Calculated properties

tetragonal RhCoCr2 in I4/mmm | r2SCAN meta-GGA | convex hull distance ΔE_hull: 113 meV/atom | cohesion energy: 4.25 eV/atom | DOS at the Fermi level: 0.86 per eV per atom | γ_bare: 8.08 mJ/(mol K²) | theoretical density: 8.55 g cm⁻³
Ni2As in Fm-3m, (111) surface, 6.2 Å film | PBEsol+DMFT | Sommerfeld constant: 4.344 mJ/(mol K²)
Gd2TiGeO7 in Imma | a learned potential, harmonic, on a structure that the potential relaxed and DFT didn't | ω_upper/ω_lower of the lowest phonon gap (MLIP, 1 if none): 1 | vibrational zero-point energy calculated with a machine learning force field: 67.2 meV/atom | vibrational entropy at 298 K from a machine-learning potential: 211 J/(mol K)
monoclinic Sn4Cu2Ni in C2/m | r2SCAN meta-GGA | convex hull distance ΔE_hull: 52 meV/atom | cohesion energy: 3.66 eV/atom | DOS at the Fermi level: 0.33 per eV per atom | γ_bare: 5.39 mJ/(mol K²) | theoretical density: 8.28 g cm⁻³ | spin-orbit-corrected formation energy per atom: -0.013 eV/atom